Simulation summary

[GW (G0W0 from PBEsol)] CS2 (Pbcn), at 6 GPa: theoretical band gap E_g = 3.13 eV
[HSE06] K4Cu3Br10 (I4/mmm): theoretical band gap E_g = 0.00 eV